First-principles data

Compound, Symmetry, System, Theory, Remark, Result
LaAsS3, P21/m, -, DFT-r2SCAN, -, effective hole mass parallel to b 0.37 m_e; m* of holes at 10° from the normal to (100) 1.0 m_e; hole effective mass mh* at 10° from [001] 4.1 m_e
Sc2ZrIn, P4/mmm, -, DFT-r2SCAN, "metallic, and in good metals electrons carry most of the heat", electron thermal conductivity ke at 300 K (WF law) 17 W/m-K; Pugh's ratio B/G 1.61; longitudinal sound velocity vL 5.05 km/s; S-wave velocity VS 2.94 km/s; Debye-averaged speed of sound 3.27 km/s; θD 342 K; κ_min 0.75 W/m-K
RhSb (001) surface, Pnma, sites: 2, "RPA, on RPBE's structures", -, ΔE_ads of CO at the RPA level -0.96 eV
FeSi, P63/mmc, started as NiAs type, DFT-PBEsol, -, DOS within ~0.2 eV of EF 0.899 states/eV per atom; mean Fermi speed 3.184 10⁵ m/s; spin polarization near the Fermi level 13.60 %; energy difference ΔE with respect to the P213 phase 182.4 meV per atom
PdNa2Se2 (021) surface, Cmc21, -, r2SCAN+rVV10, -, γ_surf 0.5 J/m2
BiCsF6, R-3, -, DFT-r2SCAN, -, rate of change of the band gap with pressure -31.1 meV/GPa; calculated ∂Eg/∂(ln V) 0.45 eV; calculated logarithmic volume derivative of the minimum direct bandgap -0.98 eV; hydrostatic bulk modulus 14.4 GPa
GaAg2SrGe, I4mm, -, DFT-HSE06, without LO-TO splitting, highest phonon wavenumber at q = 0 (without LO–TO splitting) 204 cm^-1
KCdSb, P4/nmm, holes, r2SCAN + SOC, "The undoped crystal's own electrons and holes change the coefficient by 10 μV/K or more up to 10²⁰ per cm³ at 300 K, up to 10²⁰ at 600 K and up to 10²⁰ at 900 K, and the second set's often at heavier doping and lower temperature too. Those values, of which some even have their sign reversed, hang on the gap, and on giving electrons and holes the same relaxation time. r2SCAN usually makes a gap too narrow. HSE06 gives these bands a gap of 0.14 eV", maximum PF/τ at 300 K 5.1 ×10¹⁰ W/(m K² s); maximum PF/τ at 600 K 18 ×10¹⁰ W/(m K² s); maximum PF/τ at 900 K 31 ×10¹⁰ W/(m K² s)
hexagonal GaYO3, P63cm, -, DFT-r2SCAN, -, magnetic moment 0.0 μ_B/atom
chalcopyrite ZnGeAs2, -, "Sb on the Ge site, in the growth that favours it most", r2SCAN with HSE06 band edges, further charges may be stable, energy of defect formation with the Fermi level at the gap centre 0.74 eV
PdSO3, P21/m, -, r2SCAN+rVV10, -, stiffness matrix element C46 -5.3 GPa
LiSrSb, Pnma, -, r2SCAN + SOC, "The undoped crystal's own electrons and holes change the coefficient by 10 μV/K or more up to 10¹⁸ per cm³ at 900 K, and the second set's often at heavier doping and lower temperature too. Those values hang on the gap, and on giving electrons and holes the same relaxation time. r2SCAN usually makes a gap too narrow. HSE06 gives these bands a gap of 1.01 eV", "S (undoped, τ ∝ 1/DOS, 600 K) 427 μV/K; S (undoped, τ ∝ 1/DOS, 900 K) 298 μV/K"
BaAg2AlF8, P-1, -, DFT-r2SCAN, -, calculated min. direct gap 0.39 eV
SrNi2Ga2, P4/nmm, -, DFT-r2SCAN, -, compression modulus 86 GPa
NiMg5La, Cmcm, -, DFT-r2SCAN, -, "bare plasma frequency ωpl 2.89 eV; √⟨v_F²⟩ 4.66 ×10⁵ m/s; electrical resistivity times electron MFP 29.4 ×10⁻¹⁶ Ω m²; ωp,min 1.86 eV; largest principal plasma frequency 3.96 eV; ρλ along the most favorable axis 16.4 ×10⁻¹⁶ Ω m²"
AlBN2, P3m1, +0.75% biaxial strain in the (0001) plane, GW (G0W0@PBE), -, calculated Eg^dir 6.542 eV